{"formula": "tetragonal Sc4Sr", "sg": "I4/mmm, #139", "xc": "DFT-r2SCAN", "average net Bader charge per Sr atom [e]": 0.91}
{"formula": "orthorhombic C2H8NO3P", "sg": "P212121, #19", "xc": "r²SCAN+rVV10", "ΔE_hull [meV/atom]": 70, "E_coh [eV atom⁻¹]": 4.22, "D_calc [g/cm3]": 1.64}
{"formula": "CsPN2", "sg": "C2/c", "xc": "DFT-r2SCAN", "electric field gradient V_zz at Cs [×10²¹ V/m²]": 5.70, "η_Q(Cs)": 0.37, "magnitude of the Cs quadrupole coupling constant [MHz]": 0.473, "Cs NQR frequency ν_NQR (highest line) [MHz]": 0.100, "electric field gradient V_zz at P [×10²¹ V/m²]": -1.28, "η_Q(P)": 0.29}
{"formula": "orthorhombic MgPt2La2", "sg": "Immm, #71", "xc": "DFT-r2SCAN", "softest optical mode frequency at q = 0 (negative if unstable) [cm⁻¹]": 73.78}
{"formula": "tetragonal ZnAg2Sr5", "sg": "I4/mcm, #140", "case": "(110) surface, terminated by 2 Sr, with Sr2Zn2 beneath and, on the other side, Ag-terminated, with Sr4Ag2 beneath", "xc": "DFT-r2SCAN", "surface energy averaged over both terminations [J m⁻²]": 0.57, "average isotropic surface stress (positive = tensile) [N/m]": 0.1}
{"formula": "orthorhombic Hf2Pb4Sb2O13", "sg": "Imm2, #44", "xc": "DFT-r2SCAN", "b-axis electron effective mass [m0]": 0.33, "electron effective mass along the c axis [m0]": 0.37, "electron effective mass along [100] [m0]": 0.41}
{"formula": "D0c AlPt3", "case": "(001) surface, PtAl-terminated, with 2 Pt beneath and, on the other side, terminated by 2 Pt, with PtAl beneath", "xc": "DFT-r2SCAN", "surface energy averaged over both terminations [J m⁻²]": 2.07, "average isotropic surface stress (positive = tensile) [N/m]": 2.9}
{"formula": "TiRu2IrAl2", "sg": "Cmmm", "xc": "DFT-PBEsol", "formation energy [eV atom⁻¹]": -0.83}
{"formula": "tetragonal InPt5As", "sg": "P4/mmm, #123", "case": "mobile holes (h⁺)", "xc": "r²SCAN + spin-orbit coupling", "remark": "The undoped crystal's own electrons and holes change the coefficient by 10 μV/K or more up to 10²⁰ per cm³ at 300 K, up to 10²¹ at 600 K and up to 10²¹ at 900 K, and the second set's often at heavier doping and lower temperature too. Those values, of which some even have their sign reversed, hang on the overlap, and on giving electrons and holes the same relaxation time. r2SCAN can close a real gap. HSE06 gives these bands no gap", "thermopower at 900 K for a doping level of 1e+18 cm⁻³ [μV K⁻¹]": -9, "thermopower at 900 K for a doping level of 1e+19 cm⁻³ [μV K⁻¹]": -9, "thermopower at 900 K for a doping level of 1e+20 cm⁻³ [μV K⁻¹]": -7, "thermopower at 900 K for a doping level of 1e+21 cm⁻³ [μV K⁻¹]": 5}
{"formula": "SrPd4B", "sg": "Pnma", "xc": "DFT-r2SCAN", "formation energy [eV atom⁻¹]": -0.56}
{"formula": "monoclinic Rh2Zr6Hf", "sg": "C2/m, #12", "xc": "DFT-r2SCAN", "remark": "metallic, and in good metals electrons carry most of the heat", "ratio of bulk modulus to shear modulus": 2.79, "longitudinal acoustic velocity [km/s]": 4.53, "transverse sound velocity [km/s]": 2.23, "Debye sound velocity v_D [km/s]": 2.51, "Debye characteristic temperature [K]": 273, "minimum lattice thermal conductivity κ_min [W/m-K]": 0.67}
{"formula": "tetragonal Pt4Cu", "sg": "I4/m, #87", "case": "-1.6% biaxial strain in the (001) plane", "xc": "DFT-HSE06", "softest optical mode frequency at q = 0 (negative if unstable) [cm⁻¹]": 100.4}
{"formula": "orthorhombic TiNiCsOF5", "sg": "Imma, #74", "xc": "r²SCAN+U shifted to the HSE06 gap", "n_a(589 nm)": 1.90, "b-axis refractive index at 589 nm": 1.61, "index of refraction for c-polarized light (589 nm)": 1.62}
{"formula": "hexagonal Ga3RhSc3Si2", "sg": "P-62m, #189", "xc": "DFT-r2SCAN", "B_0 [GPa]": 117}
{"formula": "BaBi2O4", "sg": "C2/m", "case": "Bi on Ba's site", "xc": "DFT-HSE06", "remark": "further charges may be stable", "(+/3+) thermodynamic transition level above the valence band edge [eV]": 0.36, "(+/3+) thermodynamic transition level below the conduction band edge [eV]": 3.36}
{"formula": "Nb4PdIn", "sg": "Cmmm", "xc": "DFT-PBEsol", "average volume per atom [Å³ per atom]": 17.3}
{"formula": "HgAsSb", "sg": "P3m1", "case": "+2% biaxial strain in the (0001) plane", "xc": "mBEEF", "remark": "doubtful", "strain energy E_s [meV/atom]": 1.991}
{"formula": "trigonal MoTa5", "sg": "P-3m1, #164", "xc": "DFT (LDA)", "DOS within ~0.2 eV of E_F [states/eV per atom]": 1.142}
{"formula": "rhombohedral ZnMgTeSe", "sg": "R3m, #160", "case": "point defect Se_Te, in the growth that favours it most", "xc": "r²SCAN+rVV10 with HSE06 band edges", "defect formation energy at mid-gap [eV]": 0.12}
{"formula": "Zr3NbAl2N2", "sg": "P3m1", "xc": "DFT (LDA)", "remark": "doubtful: it includes the strain energy of another functional's geometry", "formation energy [eV atom⁻¹]": -1.21}
{"formula": "RbCdP", "sg": "P4/nmm", "xc": "PBEsol on HSE06 bands + spin-orbit coupling", "electron mobility (directional average, 300 K) [cm²/(V s)]": 413.2, "basal-plane electron mobility at 300 K [cm²/(V s)]": 458.8, "300 K electron mobility along the crystallographic c-axis [cm²/(V s)]": 322.0, "isotropically averaged hole mobility (T = 300 K) [cm²/(V s)]": 28.29, "basal-plane hole mobility at 300 K [cm²/(V s)]": 39.79, "hole mobility μ_h along [001] at 300 K [cm²/(V s)]": 5.278}
{"formula": "tetragonal Ni6SiSb", "sg": "P4/mmm, #123", "xc": "DFT-r2SCAN", "elastic tensor component C11 [GPa]": 310, "elastic tensor component C12 [GPa]": 157, "elastic tensor component C13 [GPa]": 161, "elastic tensor component C33 [GPa]": 302, "elastic tensor component C44 [GPa]": 105, "elastic tensor component C66 [GPa]": 105}
{"formula": "monoclinic ZnNaRbS2", "sg": "C2/c, #15", "xc": "r²SCAN+rVV10", "magnitude of the Na quadrupole coupling constant [MHz]": 2.67, "Na NQR frequency ν_NQR (highest line) [MHz]": 1.34, "electric field gradient V_zz at Zn [×10²¹ V/m²]": -2.60, "η_Q(Zn)": 0.27, "magnitude of the Zn quadrupole coupling constant [MHz]": 7.67, "Zn NQR frequency ν_NQR (highest line) [MHz]": 2.27}
{"formula": "La2Zn2SbAsO2", "sg": "P4mm", "case": "(102) surface, ending in O over Zn and Sb, from the bulk band edges", "xc": "DFT-r2SCAN", "conduction band minimum below the vacuum level [eV]": 3.13}
{"formula": "rhombohedral As2Se2S", "sg": "R-3m, #166", "case": "mobile electrons", "xc": "r²SCAN + spin-orbit coupling", "remark": "The undoped crystal's own electrons and holes change the coefficient by 10 μV/K or more up to 10¹⁸ per cm³ at 600 K and up to 10¹⁹ at 900 K, and the second set's often at heavier doping and lower temperature too. Those values hang on the gap, and on giving electrons and holes the same relaxation time. r2SCAN usually makes a gap too narrow. HSE06 gives these bands a gap of 0.80 eV", "thermopower at 300 K for a doping level of 1e+18 cm⁻³ [μV K⁻¹]": -315, "thermopower at 300 K for a doping level of 1e+19 cm⁻³ [μV K⁻¹]": -168, "thermopower at 300 K for a doping level of 1e+20 cm⁻³ [μV K⁻¹]": -96, "thermopower at 300 K for a doping level of 1e+21 cm⁻³ [μV K⁻¹]": -35}
{"formula": "Sr4Au3Sb", "sg": "I4/mmm", "case": "+2% biaxial strain in the (001) plane, other dimensions held", "xc": "BLYP", "DOS within ~0.2 eV of E_F [states/eV per atom]": 0.591}
{"formula": "tetragonal Ti2SrBaO6", "sg": "I4mm, #107", "xc": "DFT-r2SCAN", "DOS effective mass m_d* of the conduction band [m0]": 1.2, "effective density of states in the conduction band at 300 K [cm^-3]": 3.4e+19, "energy separation to the next conduction band [eV]": 0.24, "m_h [m0]": 1.5, "m*_DOS,h [m0]": 2.8, "effective density of states in the valence band at 300 K [cm^-3]": 1.2e+20}
{"formula": "Ba3Rh(CN)3", "sg": "P63/m", "xc": "r²SCAN+rVV10", "magnetic moment [Bohr magnetons per atom]": 0.00}
{"formula": "RbWSbO6", "sg": "Ima2", "case": "121Sb Mössbauer spectrum", "xc": "DFT-r2SCAN", "Sb isomer shift relative to InSb [mm/s]": 8.84, "eQV_zz(Sb) [mm/s]": 2.67, "electric field gradient V_zz at Sb [×10²¹ V/m²]": -6.09, "η_Q(Sb)": 0.31}
{"formula": "orthorhombic TcMo2VU8", "sg": "Imm2, #44", "case": "(012) surface", "xc": "r²SCAN+rVV10", "E_surf [J m⁻²]": 2.56}
{"formula": "hexagonal RbCdCO3F", "sg": "P-6m2, #187", "case": "mobile holes (h⁺)", "xc": "r²SCAN + spin-orbit coupling", "remark": "The holes are so heavy that they may hop rather than move in bands, which the calculation assumes", "thermopower at 900 K for a doping level of 1e+18 cm⁻³ [μV K⁻¹]": 876, "thermopower at 900 K for a doping level of 1e+19 cm⁻³ [μV K⁻¹]": 678, "thermopower at 900 K for a doping level of 1e+20 cm⁻³ [μV K⁻¹]": 480, "thermopower at 900 K for a doping level of 1e+21 cm⁻³ [μV K⁻¹]": 280}
{"formula": "Ni2RuAl3", "sg": "P4/mmm", "xc": "DFT-r2SCAN", "average atomic basin volume of nickel from Bader analysis [Å3]": 17.3, "average atomic basin volume of ruthenium from Bader analysis [Å3]": 22.4, "average atomic basin volume of aluminum from Bader analysis [Å3]": 5.6}